{"compound": "tetragonal FeAlSn", "space_group": "#107", "method": "r2SCAN", "unit cell volume (6 atoms) [Å³]": 92.90}
{"compound": "orthorhombic YRh", "space_group": "#63", "method": "r2SCAN+rVV10", "conventional cell volume [Å³]": 166.2, "number of formula units Z": 4}
{"compound": "tetragonal CsRbHgTe", "space_group": "#93", "method": "PBEsol", "unit-cell volume (Z = 4) [Å³]": 645.8}
{"compound": "TaW2Mo", "space_group": "F-43m", "method": "PET-OMat-S (machine-learned potential)", "unit cell volume [Å³]": 263.5, "number of formula units Z": 4}
{"compound": "tetragonal VCu3", "space_group": "#139", "method": "MACE-MPA-0 (machine-learned potential)", "cell volume V (Z = 2) [Å³]": 100.9, "volume per atom [Å³]": 12.61}
{"compound": "FrLiAg2S2", "space_group": "C2/m", "method": "r2SCAN", "unit-cell volume (12 atoms) [Å³]": 389.1}
{"compound": "monoclinic MgP2", "space_group": "#12", "method": "r2SCAN+rVV10", "volume of the unit cell [Å³]": 242.2, "number of atoms in the cell": 12}
{"compound": "cubic BiIrSe", "space_group": "#198", "method": "r2SCAN", "unit cell volume [Å³]": 255.4, "number of formula units Z": 4, "volume per atom [Å³]": 21.28}